{"formula": "SrB2O4", "sg": "P21/c", "case": "conduction-band electrons", "xc": "r2SCAN+SOC", "highest power factor over relaxation time (300 K) [×10¹⁰ W/(m K² s)]": 11, "highest power factor over relaxation time (600 K) [×10¹⁰ W/(m K² s)]": 28, "highest power factor over relaxation time (900 K) [×10¹⁰ W/(m K² s)]": 43}
{"formula": "Zn3O(SO4)2", "sg": "Cmcm", "case": "conduction-band electrons", "xc": "HSE06+SOC", "Seebeck coefficient at 300 K (doping 1e+18 per cm³) [μV/K]": -392, "Seebeck coefficient at 300 K (doping 1e+19 per cm³) [μV/K]": -202, "Seebeck coefficient at 300 K (doping 1e+20 per cm³) [μV/K]": -63}